Simulation summary

PET-OMat-S (machine-learned potential) gives In2Ga3P4As (space group Cm) a volume of the conventional unit cell of 470.5 Å³ and a number of atoms in the cell of 20.

PBE predicts that monoclinic titanium orthosilicate (space group C2) has a volume of the conventional unit cell (24 atoms) of 501.6 Å³.

PBEsol gives RbLi2InBr5Cl (space group P1) a volume of the conventional unit cell (10 atoms) of 311.7 Å³.

PET-OMat-S (machine-learned potential) predicts that hexagonal Mn3Ir (space group P63/mmc) has a volume of the conventional unit cell (8 atoms) of 92.49 Å³ and a volume per atom of 11.56 Å³.

rev-vdW-DF2 predicts that rutile platinum(IV) oxide (space group P42/mnm) has a volume of the conventional unit cell (6 atoms) of 66.78 Å³.

PBEsol predicts that Mg2HfZrSi2 (space group P-3m1) has a volume of the conventional unit cell of 106.2 Å³, a number of formula units Z of 1 and a volume per atom of 17.69 Å³.

PET-OMat-S (machine-learned potential) predicts that trigonal Ru2IrNi (space group P3m1) has a volume of the conventional unit cell (4 atoms) of 53.46 Å³.

MACE-MPA-0 (machine-learned potential) gives triclinic Cd2Mg3ZnS6 (space group P1) a volume of the conventional unit cell of 283.1 Å³ and a number of formula units Z of 1.

PBEsol predicts that cubic NaAgS (space group F-43m) has a volume of the conventional unit cell (Z = 4) of 239.2 Å³.

r2SCAN predicts that monoclinic Zr2HS3Cl3 (space group Cm) has a volume of the conventional unit cell of 454.7 Å³ and a number of formula units Z of 2.

r²SCAN+rVV10 predicts that triclinic SbBSeS3 (space group P-1) has a volume of the conventional unit cell of 1170 Å³ and a number of atoms in the cell of 48.

r2SCAN gives hexagonal MnFe2Pd (space group P63/mmc) a volume of the conventional unit cell (Z = 2) of 109.2 Å³.